First-principles data

When NiAs-type scandium monotelluride in No. 194 (uniaxially strained by -2% along [1-100]) is calculated with PBEsol, the lowest zone-center optical phonon frequency (negative if imaginary) is 119.8 cm-1.